With r2SCAN+rVV10, we obtain for C8H6N2S6 [P2_1/c] an energy above the convex hull of 220 meV atom⁻¹, a cohesive energy per atom of 4.65 eV/atom and a calculated density of 1.84 g/cm^3. With PET-OMat-S (machine-learned potential), we obtain for Ta5MoSi4 [P4/m] a minimum optical phonon frequency ω_min at the Γ point (imaginary modes negative) of 89.50 cm-1. With r2SCAN+rVV10 with HSE06 band edges, we obtain for Bi vacancy in BaMg5Bi4 [P-3m1] (site 2d at 1/3 2/3 0.4, in the growth that favours it most) a defect formation enthalpy with the Fermi energy at midgap of 1.66 eV. Calculations on tungstic oxide [Pbcm] with DFT (r2SCAN) yield a 11 component of the elastic stiffness tensor in Voigt notation of 201 GPa, a 12 component of the elastic stiffness tensor in Voigt notation of 125 GPa, a 13 component of the elastic stiffness tensor in Voigt notation of 90.5 GPa, a 22 component of the elastic stiffness tensor in Voigt notation of 228 GPa, a 23 component of the elastic stiffness tensor in Voigt notation of 95.5 GPa and a 33 component of the elastic stiffness tensor in Voigt notation of 452 GPa.